DFT results

BaZnSi3O8 (P-1), at 300 K by r2SCAN -> lattice thermal conductivity along the a axis within a single 100 nm grain 1.2 W/(m·K), grain-interior phonon thermal conductivity parallel to b at 100 nm grain size 1.9 W/(m·K), intragranular κ_lat along the c axis (grain size 100 nm) 1.2 W/(m·K)